DFT results

1. Y4GeTe4 (#12): r²SCAN+rVV10 formation energy relative to the convex hull 0.0 meV atom⁻¹, cohesive energy Ec 5.07 eV atom⁻¹, DOS at EF 0.014 per eV per atom, unrenormalised electronic heat capacity coefficient 0.27 mJ/(mol K²), calculated density 5.56 g/cm3, formation energy with SOC -1.572 eV atom⁻¹
2. Sc8PdIn3 (P63mc): r2SCAN formation energy relative to the convex hull 3 meV atom⁻¹, cohesive energy Ec 4.15 eV atom⁻¹, DOS at EF 0.49 per eV per atom, unrenormalised electronic heat capacity coefficient 13.7 mJ/(mol K²), calculated density 4.98 g/cm3